SrCaZnAsP in No. 36 | DFT-r2SCAN | Sr-site V$_{zz}$: 3.91 ×10²¹ V/m² | asymmetry parameter of the electric field gradient at Sr: 0.50 | modulus of the strontium nuclear quadrupole coupling e²Qq/h: 28.9 MHz | highest NQR transition frequency for Sr: 4.71 MHz | Ca-site V$_{zz}$: 1.51 ×10²¹ V/m² | asymmetry parameter of the electric field gradient at Ca: 0.35
Ra$_{2}$EuSbO$_{6}$ in No. 225 | DFT-r2SCAN | O-site V$_{zz}$: 7.22 ×10²¹ V/m² | asymmetry parameter of the electric field gradient at O: 0.05 | modulus of the oxygen nuclear quadrupole coupling e²Qq/h: 4.47 MHz | highest NQR transition frequency for O: 1.34 MHz
Y4AgTe2Se in P2/m | r²SCAN+rVV10 | Ag-site V$_{zz}$: -9.47 ×10²¹ V/m² | asymmetry parameter of the electric field gradient at Ag: 0.58 | Se-site V$_{zz}$: -1.88 ×10²¹ V/m² | asymmetry parameter of the electric field gradient at Se: 0.57
La-Mg-Ni compound La$_{2}$MgNi$_{9}$ in No. 160 | DFT-r2SCAN | Mg-site V$_{zz}$: 0.35 ×10²¹ V/m² | asymmetry parameter of the electric field gradient at Mg: 0.00 | modulus of the magnesium nuclear quadrupole coupling e²Qq/h: 1.67 MHz | highest NQR transition frequency for Mg: 0.500 MHz